Computed values

At the DFT-PBEsol level, Mn₂CoB₂ in Cmmm, #65 (remark: without LO-TO splitting) shows a top zone-centre optical mode of 828 cm⁻¹.